Simulation summary

[r²SCAN] H2 N1 P1 Zn2 (C2): conventional cell volume (Z = 2) = 170.9 Å³
[r²SCAN] Al3 Fe2 La1 (P6/mmm): conventional cell volume (6 atoms) = 107.3 Å³
[rev-vdW-DF2] Mo1 S1 Se1 (P-6m2): conventional cell volume = 114.7 Å³, number of formula units Z = 2
[MACE-MPA-0 (machine-learned potential)] Fe9Al2Si (P-3m1): conventional cell volume = 139.8 Å³, number of formula units Z = 1
[r²SCAN] Na2 O3 Pt2 (P4₁2₁2): conventional cell volume (28 atoms) = 395.4 Å³
[PET-MAD-S 1.6 (machine-learned potential)] InWN3 (Pmc21): conventional cell volume = 126.9 Å³, number of atoms in the cell = 10
[r²SCAN] Ga1 Ge1 Hf1 (Cmcm): conventional cell volume (Z = 4) = 211.4 Å³
[PET-OMat-S (machine-learned potential)] B1 Mo2 N1 Zr4 (P-3m1): conventional cell volume (8 atoms) = 132.4 Å³
[HSE06] calcium hydride fluoride (CaHF) (Pmmn): conventional cell volume = 81.36 Å³, number of formula units Z = 2, volume per atom = 13.56 Å³
[r²SCAN+D4] H8 O3 Si3 (P1): conventional cell volume (14 atoms) = 172.8 Å³, volume per atom = 12.34 Å³
[PET-OMat-S (machine-learned potential)] δ-tantalum mononitride (Fm-3m): conventional cell volume (Z = 4) = 86.28 Å³
[r²SCAN+rVV10] Hf1 Pt1 S4 (P2/m): conventional cell volume = 123.6 Å³, number of formula units Z = 1